With r2SCAN meta-GGA, we obtain for monoclinic Mg4Ag3Zn2 in C2/m, no. 12 a C_abs/V of a small sphere in water (400–700 nm) of 9.9 μm²/μm³ and a C_abs/V of a small sphere in water (700–1350 nm) of 3.0 μm²/μm³.
With r2SCAN meta-GGA, we obtain for monoclinic IrPt2B2 in C2/m, no. 12 a C_abs/V of a small sphere in water (400–700 nm) of 14 μm²/μm³ and a C_abs/V of a small sphere in water (700–1350 nm) of 4.8 μm²/μm³.
Calculations on tetragonal TiPd2Ag in P4/mmm, no. 123 with r2SCAN meta-GGA yield a C_abs/V of a small sphere in water (400–700 nm) of 9.9 μm²/μm³ and a C_abs/V of a small sphere in water (700–1350 nm) of 4.1 μm²/μm³.
With r2SCAN meta-GGA, we obtain for monoclinic Ti6As2O in C2/m, no. 12 a C_abs/V of a small sphere in water (400–700 nm) of 15 μm²/μm³ and a C_abs/V of a small sphere in water (700–1350 nm) of 4.8 μm²/μm³.
Calculations on tetragonal ordered AuGa1.5Al0.5 in P-4m2, no. 115 with r2SCAN meta-GGA yield a C_abs/V of a small sphere in water (400–700 nm) of 14 μm²/μm³ and a C_abs/V of a small sphere in water (700–1350 nm) of 3.8 μm²/μm³.
Calculations on hexagonal IrZn2Ga in P6_3/mmc, no. 194 with r2SCAN meta-GGA yield a C_abs/V of a small sphere in water (400–700 nm) of 17 μm²/μm³ and a C_abs/V of a small sphere in water (700–1350 nm) of 9.7 μm²/μm³.
Calculations on Ir2PdZn8 in Immm with r2SCAN meta-GGA yield a C_abs/V of a small sphere in water (400–700 nm) of 18 μm²/μm³ and a C_abs/V of a small sphere in water (700–1350 nm) of 5.0 μm²/μm³.
With r²SCAN+rVV10, we obtain for monoclinic SrPt2SnBi in P2_1/m, no. 11 a C_abs/V of a small sphere in water (400–700 nm) of 24 μm²/μm³ and a C_abs/V of a small sphere in water (700–1350 nm) of 5.3 μm²/μm³.